Within r2SCAN, monoclinic Ti6Ba2O11N2 in C2/m is found to have an energy above the convex hull of 26 meV atom⁻¹, an energy of cohesion of 6.56 eV per atom and a mass per unit volume of 4.73 g/cm^3.